When a chromium substitutional on magnesium in orthorhombic Ba2MgBiSb (space group No. 36) is calculated with HSE06, the transition level above valence band (+1/0) is 0.01 eV, the transition level below conduction band (+1/0) is 1.19 eV, the transition level above valence band (0/-1) is 0.45 eV and the transition level below conduction band (0/-1) is 0.74 eV.